First-principles data

r2SCAN run on WPd4Pt in P2/m finished: C44 = 61.8 GPa, C55 = 69.5 GPa, C66 = 87.7 GPa, C15 = 28.2 GPa, C25 = -26.8 GPa, C35 = -0.1 GPa
r2SCAN run on IrSi4P4 in P1 finished: λ at the reflectance dip = 700 nm, reflectance at the dip = 21 %